Simulation summary

Crystal  Symmetry  System  Functional  Remark  Result
La2Pd2Ag  P4/mbm  -  r2SCAN meta-GGA  -  unscreened plasma energy ħω_pl 3.5 eV; rms Fermi velocity √⟨v_F²⟩ 0.38 ×10⁶ m/s; logarithmic average phonon frequency ω_log 7.7 meV; root-mean-square phonon energy ħω_2 weighted by electron–phonon coupling 9.3 meV; electron-phonon coupling constant λ times mean square phonon energy 52 meV²; phonon energy at which the cumulative electron-phonon coupling λ(ω) reaches half its total 7.9 meV
AgIn4Sr  Cmcm  -  r2SCAN with the coupling to phonons  -  electronic heat capacity coefficient γel (r2SCAN functional) 6.81 mJ/(mol K²)
BaNiRhGe2  I-4m2  -  r2SCAN meta-GGA  -  magnetisation μ0M 0.017 T; spin polarization at the Fermi level 13 %
SrSc4O6  Cmcm  -  r2SCAN meta-GGA  -  DOS(EF) 0.33 per eV per atom
Ti3Pt/CdSe(0001) stack  -  -  r2SCAN meta-GGA  -  interfacial energy γ -0.27 J/m2
Ta3SiC  Cmcm  -  r2SCAN meta-GGA  -  Ta phonon band center 147 1/cm; Si phonon band center 370 1/cm; C phonon band center 613 1/cm
InGaO3  R-3  interstitial O  r2SCAN with HSE06 band edges  -  trap level Et − Ev (3+/2+) 0.47 eV; trap depth Ec − Et (3+/2+) 2.95 eV; trap level Et − Ev (2+/+) 0.68 eV; trap depth Ec − Et (2+/+) 2.73 eV; trap level Et − Ev (+/0) 1.17 eV; trap depth Ec − Et (+/0) 2.25 eV
Ag2In2SeTe3  C2  -  r2SCAN and r2SCAN+rVV10  -  electronic dielectric constant 9.49; ionic dielectric constant 2.59; refraction index 3.08; double refraction 0.056; below-gap reflectance 0.260; αe 45.0 Å³ per formula unit
HfSi2Ti2  P4/mbm  -  r2SCAN meta-GGA  -  Ti quadrupolar coupling constant CQ (absolute value) 3.57 MHz; highest Ti NQR frequency 0.754 MHz; main component Vzz of the EFG tensor at Si -2.13 ×10²¹ V/m²; EFG asymmetry parameter η at the Si site 0.07
Al6GaP7  R3m  -  r2SCAN meta-GGA  -  cell volume per atom 20.5 Å³ per atom
Ge6SbSi9  P1  middle dopant–dopant configuration  WC  -  calculated gap between the highest occupied and lowest unoccupied levels 0.000 eV
Al2Na26P6Te7  P-3  -  SCAN  -  calculated minimum direct band gap 1.44 eV
Al3Mg3PdSn2  P-62m  -  r2SCAN meta-GGA  -  ε1 at 633 nm -2.6; ε2 at 633 nm 38
PbCd3S4  Cm  -  r2SCAN meta-GGA  -  length of lattice vector a 14.89 Å; length of lattice vector b 4.267 Å; unit-cell parameter c 6.893 Å; crystal density 5.358 g/cm³; average nearest-neighbor distance ⟨dNN⟩ 2.563 Å; β (conventional cell) 107.8 degrees
V4ZnC2P  P-6m2  -  DFT (PBEsol)  -  bulk modulus B0 195 GPa
AgAu2Cd2MgY3  Amm2  Amm2 atomic arrangement with 33% mixed pairs  DFT (PBEsol)  -  formation energy from the elements -0.61 eV per atom
In2SeS  R3m  -  r2SCAN + spin-orbit coupling  The undoped crystal's own electrons and holes change the coefficient by 10 μV/K or more up to 10¹⁸ per cm³ at 300 K, up to 10¹⁹ at 600 K and up to 10²⁰ at 900 K, and the second set's often at heavier doping and lower temperature too. Those values, of which some even have their sign reversed, hang on the gap, and on giving electrons and holes the same relaxation time. r2SCAN usually makes a gap too narrow. HSE06 gives these bands a gap of 0.49 eV  undoped Seebeck coefficient at room temperature in the density-of-states scattering model -196 uV/K; undoped Seebeck coefficient at 600 K in the density-of-states scattering model -72 uV/K; undoped Seebeck coefficient at 900 K in the density-of-states scattering model -26 uV/K
DyNiZn  P-62m  -  r2SCAN meta-GGA  -  cell volume per atom 17.4 Å³ per atom
Si2(CN2)N2  Aea2  interstitial Si  HSE06 hybrid DFT  -  trap level Et − Ev (4+/2+) 0.36 eV; trap depth Ec − Et (4+/2+) 5.43 eV; trap level Et − Ev (2+/0) 2.36 eV; trap depth Ec − Et (2+/0) 3.43 eV; trap level Et − Ev (0/−) 3.41 eV; trap depth Ec − Et (0/−) 2.38 eV
Li2Na2O6TeZn  C2  -  r2SCAN meta-GGA  -  main component Vzz of the EFG tensor at Zn -3.55 ×10²¹ V/m²; EFG asymmetry parameter η at the Zn site 0.86; Zn quadrupolar coupling constant CQ (absolute value) 10.5 MHz; highest Zn NQR frequency 2.83 MHz; main component Vzz of the EFG tensor at Te -1.15 ×10²¹ V/m²; EFG asymmetry parameter η at the Te site 0.67
CoF3  C2/c  -  r2SCAN+U  -  valence-band separation Ev1 − Ev2 within the VBM spin channel 0.26 eV
C2InSTi4  P-6m2  -  SevenNet-l3i5 (machine-learned potential)  -  lowest Γ-point phonon frequency excluding acoustic modes (imaginary reported as negative) 62.31 1/cm
GaPt2Zr2  C2/c  -  r2SCAN meta-GGA  -  shortest Pt–Ga distance 2.61 Å; shortest Zr–Pt distance 2.78 Å
La2IrAuC  P4/mmm  -  HSE06 hybrid DFT  -  calculated band gap Eg 0.00 eV
S3Tl4  P2_1/c  -  HSE06 hybrid DFT  -  calculated minimum direct band gap 1.37 eV; calculated Eg (with SOC) 1.28 eV; calculated minimum direct band gap with spin-orbit coupling 1.29 eV
Ir4Nb3W  Pmmm  -  r2SCAN meta-GGA  -  colour parameter L* 79; CIELAB a* -2; CIELAB b* (+ yellow, − blue) -3; C* 4
hexagonal NW  P-6m2  dilute Au impurity  r2SCAN meta-GGA  it replaces W; with a chemical potential of 0.0 eV for the replaced atom  solution energy relative to the elemental solute 1.95 eV
C19H11NO2RuS  P-1  -  r2SCAN+rVV10  -  VB1–VB2 splitting 0.35 eV
Al17N3O21  P1  -  r2SCAN meta-GGA  -  C24 -14.4 GPa; C25 2.5 GPa; C26 3.1 GPa; C34 -11.2 GPa; C35 -1.4 GPa; C36 -0.2 GPa
AuMg2Sc  F-43m  -  r2SCAN meta-GGA  -  cell volume per atom 19.1 Å³ per atom
Ca2PdGa10  I4/mmm  -  r2SCAN meta-GGA  -  crystal density 5.89 g/cm³
Al3Ni12Zr  P4/mmm  -  r2SCAN meta-GGA  -  4d-projected local density of states at the Fermi level per eV per zirconium atom 0.19; 3d-projected local density of states at the Fermi level per eV per nickel atom 0.65; 3p-projected local density of states at the Fermi level per eV per aluminum atom 0.13